Compound  Theory  Remark  Energy of formation per atom [eV atom⁻¹]
glassy Ge<sub>22</sub>Te<sub>15.6</sub>Se<sub>62.4</sub>  r²SCAN+D3  a learned potential made the glass  -0.095